Simulation summary

* Ca3GeO5 (P-43m, cubic): PBEsol unit-cell volume (9 atoms) 127.5 Å³
* Li2Te (P4/nmm, tetragonal): PET-OMAD-S (machine-learned potential) volume of the unit cell 124.8 Å³, number of formula units Z 2, volume per atom 20.79 Å³
* Mn6RuPtC2 (P4/mmm): PBEsol (remark: doubtful) volume of the unit cell (Z = 1) 108.7 Å³
* NbBiSrO5 (Pna21, orthorhombic): r²SCAN cell volume 463.4 Å³, number of formula units Z 4